Calculated properties

Within r2SCAN, tetragonal Mg₅Rh₄Hg₂ [I4/mmm] is found to have a mass density of 8.63 g/cm^3, a signed distance to the hull of all other phases (positive above) of 29 meV atom⁻¹, an energy of cohesion of 3.24 eV/atom and an electronic density of states at the Fermi level N(EF) of 0.34 per eV per atom.